Simulation summary

compound & space group & system & method & electronic specific heat coefficient Cel/T [mJ/(mol K²)] \\
\hline
NbCr3C4 & Pm-3m & -3% equibiaxial strain in (001) & PBEsol+DMFT & 28.008 \\
Ta6FeAlGa & P-6 & +0.5% axial strain in the [0001] direction & PBEsol+DMFT & 12.321 \\
HfMoFe & Imma & - & PBEsol+DMFT & 8.475 \\
MnNi2Al4 & R-3m & - & PBEsol+DMFT & 59.227 \\
Ta10Nb3 & P-1 & - & PBEsol+DMFT & 44.63 \\
MoFe3B4 & Pm & - & PBEsol+DMFT & 59.608 \\
TaTiRu2 & P4/mmm & - & PBEsol+DMFT & 8.752 \\
V3S2 & I4/mmm & - & PBEsol+DMFT & 9.435 \\